Simulation summary

crystal, symmetry, method, formation energy relative to the convex hull [meV atom⁻¹], cohesive energy (E_coh) [eV per atom], N(EF) [per eV per atom], band value of the electronic specific heat coefficient [mJ/(mol K²)], ρ [g/cm^3], heat of formation with spin-orbit effects included [eV per atom]
trigonal Ni2PtSn6, "P-31m, trigonal", DFT-r2SCAN, 121, 3.96, 0.48, 10.26, 8.45, -0.110